First-principles data

Compound & Space group & Theory & Remark & Result \\
\hline
33R-SiC & - & MEAM (force field) & - & unit-cell volume (hexagonal axes, 66 atoms) 683.3 Å³ \\
MoCo$_2$Al & #123 & EAM (force field) & doubtful: it relaxed to a cell whose proportions differ from the given one's by over 8% & conventional cell volume (Z = 1) 54.47 Å³; volume per atom 13.62 Å³ \\
LiNbFeSn & #216 & DFT-PBEsol & - & volume of the conventional unit cell 226.0 Å³; number of formula units Z 4; volume per atom 14.13 Å³ \\
Ba$_4$BiO$_6$ & #167 & HSE12s+SOC & - & volume of the unit cell (hexagonal axes) 1240 Å³; number of atoms in the cell 66 \\
BaSrRuO4 & I4mm & DFT (LDA) & - & unit cell volume (14 atoms) 193.0 Å³ \\
(NH$_2$S$_2$Cl)$_2$(S$_2$Cl$_2$)(Cl$_2$)$_2$ & #5 & r²SCAN+rVV10 & - & unit cell volume 873.2 Å³; number of atoms in the cell 40 \\
MgZrBr$_4$Cl$_2$ & #5 & r²SCAN+rVV10 & - & cell volume 463.5 Å³; number of formula units Z 2; volume per atom 28.97 Å³ \\
SrCaAu2As2 & P-3m1 & DFT-r2SCAN & - & unit cell volume (6 atoms) 141.1 Å³ \\